DFT results

Mg3La3Cu2AuZn3 (Imm2) | r2SCAN+SOC | volume 22 Å³ per atom
Cu6TaNbTe8 (P-4m2) | r2SCAN+rVV10 | mean Bader charge (Cu) 0.13 e | mean Bader charge (Ta) 1.38 e | mean Bader charge (Nb) 1.28 e | mean Bader charge (Te) -0.43 e
marcasite FeTe2 (Pnnm), Pd on Fe's site | the study of a defect (r2SCAN, along one configuration coordinate) | width of the defect's emission band at half its height, at 300 K 0.11 eV
ScNb(PO4)2(SO4) (Cc) | HSE06 | calculated least direct gap 4.15 eV | calculated band gap with spin-orbit coupling 4.14 eV